First-principles data

Ti6CoAs2 in P-62m / r²SCAN / formation energy: -0.72 eV per atom